DFT results

Li3GeAs3Te7 (space group R3, no. 146) by DFT-r2SCAN => net spin moment 0.00 μB/atom
La5Cr5O14 (space group Pmc21, no. 26) by r²SCAN+U => net spin moment 0.00 μB/atom
Na2Zr3O2N2 (space group P-3m1, no. 164) by r²SCAN+rVV10 => net spin moment 0.00 μB/atom
SrMg4O5 (space group Immm, no. 71) by DFT-r2SCAN => net spin moment 0.00 μB/atom